{"compound": "monoclinic Rb₃TaF₇", "space_group": "Cm, No. 8", "method": "DFT-r2SCAN", "net spin moment [μB per atom]": 0.09}
{"compound": "GaAl3N4", "space_group": "Pmn21", "method": "DFT-r2SCAN", "net spin moment [μB per atom]": 0.00}